Simulation summary

monoclinic P2S2 (space group P21/m, no. 11) was studied in r2SCAN+D4, where its ρ equals 2.15 g cm⁻³. Experiment gives P2S2 (α, C2/c) a density of 2.26 g/cm³.

Within r2SCAN, rhombohedral SrAg4As2 (space group R-3m, no. 166) is found to have a ρ of 7.56 g cm⁻³, an energy above the lowest-energy combination of other phases of 25 meV atom⁻¹, a cohesive energy per atom of 3.09 eV per atom and a density of states at the Fermi level of 0.08 per eV per atom.

Within r2SCAN, In2Ge3O2 (space group P-421m) is found to have a ρ of 5.42 g cm⁻³, an energy above the lowest-energy combination of other phases of 23 meV atom⁻¹ and a cohesive energy per atom of 4.02 eV per atom.

Ba2AgTaO6 (space group Fm-3m) was studied in r2SCAN, where its ρ equals 7.70 g cm⁻³, its energy above the lowest-energy combination of other phases equals 59 meV atom⁻¹ and its cohesive energy per atom equals 5.65 eV per atom.

tetragonal KRh5ZnP2 (space group P4/mmm, no. 123) was studied in r2SCAN, where its ρ equals 7.40 g cm⁻³, its cohesive energy per atom equals 4.49 eV per atom and its density of states at the Fermi level equals 0.905 per eV per atom.

orthorhombic CsLi2FeF6 (space group Imm2, no. 44) was studied in r2SCAN+U, where its ρ equals 3.61 g cm⁻³ and its energy above the lowest-energy combination of other phases equals 36 meV atom⁻¹.

monoclinic RbBiO2 (space group C2/c, no. 15) was studied in r2SCAN, where its ρ equals 6.34 g cm⁻³ and its cohesive energy per atom equals 3.64 eV per atom.

Within r2SCAN+rVV10, monoclinic Rb3LaI3Br3 (space group C2/c, no. 15) is found to have a ρ of 4.01 g cm⁻³, an energy above the lowest-energy combination of other phases of 41 meV atom⁻¹ and a cohesive energy per atom of 3.48 eV per atom.

MgBeSi2N4 (space group P21) was studied in r2SCAN, where its ρ equals 3.19 g cm⁻³ and its cohesive energy per atom equals 5.58 eV per atom.

Within PBE, hexagonal NbCo3B2 (space group P6/mmm, no. 191) is found to have a ρ of 8.13 g cm⁻³, an energy above the lowest-energy combination of other phases of 22 meV atom⁻¹, a cohesive energy per atom of 6.18 eV per atom and a density of states at the Fermi level of 0.49 per eV per atom.

Within PBEsol, GaAl2PN2 (space group Cm) is found to have a ρ of 3.777 g cm⁻³, an average nearest-neighbour interatomic distance of 1.983 Å, an a-axis length of 11.13 Å, a b-axis length of 3.356 Å, a c-axis lattice parameter of 4.726 Å and a conventional unit cell angle β of 114.5 degrees.

K3NaCr2O8 (space group P-3m1) was studied in r2SCAN, where its ρ equals 2.82 g cm⁻³, its energy above the lowest-energy combination of other phases equals -9 meV atom⁻¹ and its cohesive energy per atom equals 4.52 eV per atom. In the lab, it shows a density of 2.767 g/cm³ (hexagonal).

Within r2SCAN, Li3CuAl5 (space group P-3m1) is found to have a ρ of 2.41 g cm⁻³, an energy above the lowest-energy combination of other phases of 80 meV atom⁻¹, a cohesive energy per atom of 3.07 eV per atom and a density of states at the Fermi level of 0.28 per eV per atom.

trigonal LiCuTiF6 (space group P312, no. 149) was studied in r2SCAN, where its ρ equals 3.95 g cm⁻³, its energy above the lowest-energy combination of other phases equals 56 meV atom⁻¹ and its cohesive energy per atom equals 4.73 eV per atom.

Within r2SCAN, orthorhombic Li2SiO3 (space group Cmc21, no. 36) is found to have a ρ of 2.55 g cm⁻³, an energy above the lowest-energy combination of other phases of -42 meV atom⁻¹ and a cohesive energy per atom of 5.46 eV per atom. Measurements on it find a density of 2.52 g/cm³.

rhombohedral KF3 (space group R-3m, no. 166) was studied in r2SCAN, where its ρ equals 2.75 g cm⁻³, its energy above the lowest-energy combination of other phases equals 15 meV atom⁻¹ and its cohesive energy per atom equals 2.43 eV per atom.

Within r2SCAN, triclinic Cu4Ni3O7 (space group P1, no. 1) is found to have a ρ of 6.75 g cm⁻³, an energy above the lowest-energy combination of other phases of 42 meV atom⁻¹ and a cohesive energy per atom of 4.43 eV per atom.

Within r2SCAN, orthorhombic RbClO4 (space group Cmcm, no. 63) is found to have a ρ of 3.01 g cm⁻³, an energy above the lowest-energy combination of other phases of 47 meV atom⁻¹ and a cohesive energy per atom of 2.92 eV per atom. Measurements on RbClO4 (Pnma) find a density of 3.01 g/cm³.

Within r2SCAN, rhombohedral CaGeTe2 (space group R-3m, no. 166) (nonmagnetic calculation) is found to have a ρ of 5.10 g cm⁻³ and a cohesive energy per atom of 3.51 eV per atom.

Within r2SCAN+rVV10, tetragonal ZrOF2 (space group P4/mmm, no. 123) is found to have a ρ of 3.48 g cm⁻³, an energy above the lowest-energy combination of other phases of 195 meV atom⁻¹ and a cohesive energy per atom of 6.44 eV per atom.

monoclinic Na2CeO3 (space group C2/m, no. 12) was studied in r2SCAN, where its ρ equals 4.55 g cm⁻³ and its cohesive energy per atom equals 5.11 eV per atom.

monoclinic VP4 (space group C2/c, no. 15) was studied in r2SCAN, where its ρ equals 3.51 g cm⁻³ and its cohesive energy per atom equals 4.09 eV per atom.

tetragonal Sc2Ni2B3C2 (space group I4/mmm, no. 139) was studied in r2SCAN, where its ρ equals 4.64 g cm⁻³, its cohesive energy per atom equals 6.28 eV per atom and its density of states at the Fermi level equals 0.25 per eV per atom.

Within r2SCAN+rVV10, Li2LaNi2 (space group I4/mmm) is found to have a ρ of 5.12 g cm⁻³, an energy above the lowest-energy combination of other phases of 146 meV atom⁻¹, a cohesive energy per atom of 3.48 eV per atom and a density of states at the Fermi level of 0.52 per eV per atom.